1. yttrium orthoferrite in P63cm: HSE formation enthalpy -2.8 eV atom⁻¹
2. NaGa2VO6 in C2/c: r²SCAN formation enthalpy -2.2 eV atom⁻¹
3. ScAsS4 in I-4: r²SCAN formation enthalpy -0.8 eV atom⁻¹
4. SrMgS2O8 in P-3m1: GGA-PBEsol formation enthalpy -2.2 eV atom⁻¹
5. Fe8Ti3O18 in C2/m: r2SCAN+U formation enthalpy -2.1 eV atom⁻¹
6. K2AlRhSeS3 in Cm, superlattice with 1/1 periodicity: r2SCAN+rVV10 (remark: doubtful: it includes the strain energy of another functional's geometry) formation enthalpy -1.2 eV atom⁻¹
7. RbPuS4 in P4/nbm: r²SCAN formation enthalpy -1.3 eV atom⁻¹
8. Ba2PtAg in P21/m: r²SCAN formation enthalpy -0.6 eV atom⁻¹
9. RaCrS3 in P63/mmc: r²SCAN formation enthalpy -1.4 eV atom⁻¹
10. TiW3 in Fm-3m: GGA-PBEsol formation enthalpy -0.1 eV atom⁻¹
11. Rh2FeIn in P4/mmm: r²SCAN formation enthalpy -0.3 eV atom⁻¹
12. Ca2GeB2O7 in P-421m: r²SCAN formation enthalpy -2.8 eV atom⁻¹